Crystal & Space group & Method & Result \\
\hline
ZnSn3 & P63/mmc, #194 & MS2 & unit-cell volume (8 atoms) 187.0 Å³ \\
Ca2Pt2GaSn3 & Cm & PET-OMAD-S (machine-learned potential) & volume of the unit cell 341.8 Å³; number of formula units Z 2 \\
Co2PdPt3Ni2 & Amm2, #38 & PBEsol & unit cell volume 205.2 Å³; number of formula units Z 2 \\
Rb3LaTb2Se6 & C2/m, #12 & r2SCAN+rVV10 & unit-cell volume 753.4 Å³; number of formula units Z 2 \\
rhombohedral LaGaO3 & - & HSE06 & unit-cell volume (hexagonal axes) 352.5 Å³; number of atoms in the cell 30 \\
TaMoCr2C2 & Pm, #6 & r2SCAN+rVV10 & cell volume V (Z = 1) 68.24 Å³ \\
TaNbO5 & C2/m, #12 & PET-OMat-S (machine-learned potential) & unit cell volume 400.3 Å³; number of atoms in the cell 28; volume per atom 14.30 Å³ \\
Au4SiGeO6 & P1, #1 & PBEsol & unit cell volume 174.2 Å³; number of atoms in the cell 12 \\
Ti2Al & P63/mmc & PBEsol & cell volume 96.56 Å³; number of formula units Z 2; volume per atom 16.09 Å³ \\
double perovskite Ba2ScNbO6 & - & PBEsol & volume of the conventional unit cell 548.8 Å³; number of formula units Z 4; volume per atom 13.72 Å³ \\
Ti3Ni5 & Im-3m, #229 & SevenNet-l3i5 (machine-learned potential) & conventional cell volume (Z = 2) 199.6 Å³; volume per atom 12.47 Å³ \\
Ga3AlP4 & I-42m, #121 & PBEsol & unit cell volume 323.2 Å³; number of formula units Z 2 \\
Hf(SO4)2 & Pnma, #62 & r2SCAN+rVV10 & volume of the unit cell (Z = 4) 502.9 Å³ \\
TaCrH & Amm2, #38 & PBEsol & volume of the unit cell 62.41 Å³; number of atoms in the cell 6 \\
LiIr2 & Fd-3m & HSE06 & unit cell volume (24 atoms) 377.6 Å³ \\
Y2Ge5 & Pmmn, #59 & PBEsol & unit-cell volume 283.8 Å³; number of formula units Z 2 \\